[r²SCAN+U] Fe3(BO3)2 in Pnnm: C11 = 266 GPa, C12 = 106 GPa, C13 = 100 GPa, C22 = 220 GPa, C23 = 87.5 GPa, C33 = 229 GPa
[r²SCAN+rVV10] BaSrZnGa in R3m: Ba-site Vzz = -4.34 ×10²¹ V/m², (Vxx − Vyy)/Vzz at the Ba site = 0.00, magnitude of the Ba quadrupole coupling constant = 24.8 MHz, highest NQR transition frequency for Ba = 12.4 MHz, Sr-site Vzz = 1.81 ×10²¹ V/m², (Vxx − Vyy)/Vzz at the Sr site = 0.00